Calculated properties

Formula	Space group	Method	Remark	Result
AlTiTaN4	Imma	DFT-r2SCAN	-	unit cell volume (56 atoms) 611.5 Å³
Rh2IrSb	No. 139	HISS	-	unit cell volume (8 atoms) 119.0 Å³
Ta3MoGe2C2	No. 156	DFT (LDA)	-	unit cell volume (8 atoms) 108.1 Å³
CsMnVCl6	No. 149	DFT-PBEsol	-	unit cell volume 266.9 Å³; number of formula units Z 1
orthorhombic Ag2SO4	Fddd	DFT-HSE06	-	unit cell volume (Z = 8) 795.8 Å³
Ta3V3RhNi	No. 146	MS-B86bl	-	unit cell volume (hexagonal axes) 354.6 Å³; number of formula units Z 3; volume per atom 14.78 Å³
In5As2P3	R3m	GFN1-xTB (tight binding)	-	unit cell volume (hexagonal axes) 813.9 Å³; number of atoms in the cell 30
Hg4O2BrF	No. 2	r²SCAN+rVV10	-	unit cell volume 319.4 Å³; number of formula units Z 2
MnCo3	No. 187	DFT-r2SCAN	doubtful	unit cell volume 46.04 Å³; number of formula units Z 1
Hf2TiSe6	No. 12	r²SCAN+rVV10	-	unit cell volume (18 atoms) 436.4 Å³
VN	No. 129	GFN1-xTB (tight binding)	doubtful	unit cell volume (Z = 2) 33.32 Å³
rutile (TiO2)	-	MACE-MPA-0 (machine-learned potential)	-	unit cell volume (Z = 2) 64.08 Å³
TaVO5	No. 107	DFT-PBE	-	unit cell volume 239.9 Å³; number of formula units Z 2
Ta5Al3C	No. 193	DFT-PBE	-	unit cell volume (Z = 2) 281.2 Å³; volume per atom 15.62 Å³
In2Al4AsPSb4	No. 8	DFT-HSE06	-	unit cell volume 682.3 Å³; number of atoms in the cell 24
perovskite RbMnF3	No. 221	r²SCAN+U	-	unit cell volume 76.40 Å³; number of formula units Z 1
LaGe2TaO6	No. 123	DFT-PBEsol	-	unit cell volume 152.8 Å³; number of formula units Z 1
SrMn2PtTe6	No. 1	DFT-r2SCAN	-	unit cell volume (Z = 8) 2522 Å³
V6FeSi	No. 200	DFT-r2SCAN	-	unit cell volume (8 atoms) 100.8 Å³; volume per atom 12.60 Å³
Hf4TiW	No. 38	WC	-	unit cell volume (Z = 2) 236.8 Å³
AsCl3	No. 148	rev-vdW-DF2	-	unit cell volume (hexagonal axes, 24 atoms) 685.7 Å³; volume per atom 28.57 Å³
LaAgO2	No. 194	MACE-MPA-0+D3(BJ) (machine-learned potential)	-	unit cell volume 156.8 Å³; number of atoms in the cell 8
HfTa2W8	C2/m	DFT-HSE06	-	unit cell volume 363.4 Å³; number of atoms in the cell 22
Pd2Au3In8	No. 65	DFT-PBEsol	-	unit cell volume (26 atoms) 554.9 Å³; volume per atom 21.34 Å³